First-principles data

PrAs2 in P21/c
functional: r²SCAN
m*h,b: 0.24 m₀
effective hole mass 28° away from the [101] direction: 0.30 m₀
effective hole mass 20° away from the [10−1] direction: 2.0 m₀